r2SCAN+rVV10 predicts that HfTeSe4 (space group No. 10) has an average volume per atom of 26.8 A^3/atom.
DFT (r2SCAN) gives LaBO3 (space group P-1) an average net Bader charge per La atom of 2.26 e, an average net Bader charge per B atom of 2.40 e and an average net Bader charge per O atom of -1.55 e.
DFT (r2SCAN) gives MgZnAl (space group Pnma) a reflectance at a wavelength of 450 nm of 79 %, a reflectance at a wavelength of 550 nm of 75 %, a reflectance at a wavelength of 633 nm of 68 % and a reflectance at a wavelength of 650 nm of 68 %.
r2SCAN+U+rVV10 gives Li4MnBr6F (space group No. 216) a Mn 3d orbital occupancy per atom of 5.2, a normalized first moment of the occupied Mn 3d projected density of states about E_F of -3.97 eV, a Br 4p orbital occupancy per atom of 5.6, a normalized first moment of the occupied Br 4p projected density of states about E_F of -1.96 eV, a F 2p orbital occupancy per atom of 5.9 and a normalized first moment of the occupied F 2p projected density of states about E_F of -5.03 eV.
r2SCAN with spin–orbit coupling gives CaPd3Ti4O12 (space group No. 204) (remark: The undoped crystal's own electrons and holes change the coefficient by 10 μV/K or more up to 10¹⁹ per cm³ at 600 K and up to 10²⁰ at 900 K, and the second set's often at heavier doping and lower temperature too. Those values, of which some even have their sign reversed, hang on the gap, and on giving electrons and holes the same relaxation time. r2SCAN usually makes a gap too narrow. HSE06 gives these bands a gap of 2.12 eV; The holes are so heavy that they may hop rather than move in bands, which the calculation assumes) a S_undoped(600 K) of -519 μV/K and a S_undoped(900 K) of -401 μV/K.
DFT (r2SCAN) predicts that CaPd2Ag (space group P4/mmm) has a bulk modulus of 97 GPa.
DFT (r2SCAN) predicts that KBaHg6 (space group No. 187) has a Drude plasma energy ħΩ_p of 3.72 eV, an rms Fermi velocity ⟨v_F²⟩^(1/2) of 5.59 ×10⁵ m/s, a resistivity–mean free path product (ρλ) of 21.1 ×10⁻¹⁶ Ω m², a smallest intraband plasma frequency of 3.52 eV, a plasma frequency along the direction where it is highest of 4.10 eV and a ρλ product along the best axis of 18.1 ×10⁻¹⁶ Ω m².
strained cells' levels (r2SCAN, without spin-orbit coupling) gives Ba3AlN3 (space group P21/c) (temperature: 900, bands: hse06, carriers: electrons, doping: 19) a conduction-band deformation potential of 2.8 eV.
r2SCAN+rVV10 shifted to the HSE06 gap predicts that K2CaZr(C2O4)4·8H2O (space group No. 82) has a static index of refraction (electronic only) of 1.57, an electronic part of the relative permittivity (ε_el) of 2.46, a RI at 589 nm of 1.58, a zero-frequency electronic birefringence Δn(0) of 0.009, a birefringence (λ = 589 nm) of 0.013 and an Abbe value of 49.
DFT (r2SCAN) gives AlVO4 (space group No. 12) a percent a-axis strain at 1% volumetric strain of 0.27, a per cent change in b-axis length for a unit-cell volume change of 1 per cent of 0.19 and a % change in c per 1% change in cell volume of 0.53.
r2SCAN+rVV10 predicts that Sr2ZnSnSe5 (space group No. 36) has a barycentre of the filled part of the Se 4p band referenced to the valence band edge E_v of -2.03 eV.
r2SCAN+rVV10 predicts that AgTe5 (space group Cm) has a d_NN(Ag–Te) of 2.69 angstrom and a shortest Te–Te bond length of 2.74 angstrom.
r2SCAN with HSE06 band edges predicts that substitutional Al on the Mg site (Al_Mg) in MgBeS2 (space group No. 122) (under the most favorable growth conditions for the defect) (remark: further charges may be stable) has an E_f(q = +1, E_F = E_VBM) of -2.57 eV and an E_f(q = -1, E_F = E_VBM) of 5.88 eV.
r2SCAN+rVV10 gives HgNbBr6 (space group No. 12) an electron effective mass at 11° from the c axis of 2.1 m0, a m_e* along b of 3.6 m0 and an electron eff. mass (11° off the (100) normal) of 4.1 m0.
PET-OMAD-S (machine-learned potential) predicts that SrMgHfPt2 (space group No. 119) has a G_H of 31.06 GPa, a VRH-averaged elastic modulus E of 83.71 GPa, a single-crystal elastic constant C11 of 120.2 GPa, a single-crystal elastic constant C12 of 71.51 GPa, a single-crystal elastic constant C13 of 73.27 GPa and a single-crystal elastic constant C33 of 154.3 GPa.
DFT (r2SCAN) gives Ba2LuBiO6 (space group No. 148) an average volume of barium atoms by Bader partitioning of 23.1 Å3, an average volume of lutetium atoms by Bader partitioning of 11.4 Å3, an average volume of bismuth atoms by Bader partitioning of 12.0 Å3 and an average volume of oxygen atoms by Bader partitioning of 14.2 Å3.
r2SCAN+rVV10 gives VSb2Se4 (space group C2/m) (at 300 K) an upper cut-off frequency enclosing 50% of the integrated spectral thermal conductivity κ(ω) for 100 nm grains of 42 cm⁻¹ and an upper cut-off frequency enclosing 90% of the integrated spectral thermal conductivity κ(ω) for 100 nm grains of 105 cm⁻¹.
PET-OMat-S (machine-learned potential) predicts that Nb2WRu4Co (space group No. 12) (remark: without LO-TO splitting) has a highest-frequency Γ mode without LO–TO splitting of 243 cm⁻¹.
HSE06 with spin–orbit coupling predicts that Be2Ge2As3P (space group C2) has an intrinsic Seebeck coefficient at 600 K with DOS scattering of 194 μV/K and an intrinsic Seebeck coefficient at 900 K with DOS scattering of 93 μV/K.
DFT (r2SCAN) gives Zr2CBi2 (space group P63/mmc) a density ρ of 8.50 g/cc, a cohesive energy of 5.36 eV atom⁻¹ and a density of states at the Fermi level of 0.334 per eV per atom.
DFT (r2SCAN) gives TiVAg (space group No. 139) a Ti 3d orbital occupancy per atom of 3.0, a normalized first moment of the occupied Ti 3d projected density of states about E_F of -1.33 eV, a V 3d orbital occupancy per atom of 4.0, a normalized first moment of the occupied V 3d projected density of states about E_F of -1.38 eV, an Ag 4d orbital occupancy per atom of 9.8 and a normalized first moment of the occupied Ag 4d projected density of states about E_F of -4.98 eV.
r2SCAN+rVV10 predicts that the (001) surface of Ba2CdTe3 (space group Pnma) (remark: from the mean of two faces 1.0 eV apart) has a surface electron affinity (semilocal DFT) of 3.11 eV and a surface semi-local DFT ionization potential (IP) of 4.90 eV.
DD-RSH-CAM predicts that Ag vacancy in Ag2GaBO4 (space group I-4) (site 2c at 0 0.5 0.25) has a trap level E_t − E_v (0/-1) of 1.13 eV and a trap depth E_c − E_t (0/-1) of 2.08 eV.
r2SCAN with HSE06 band edges predicts that substitutional F on the S site (F_S) in Mg2ZnSe2S (space group No. 36) (under the most favorable growth conditions for the defect) has an E_f(q = +1, E_F = E_VBM) of -0.68 eV and an E_f(q = -1, E_F = E_VBM) of 4.65 eV.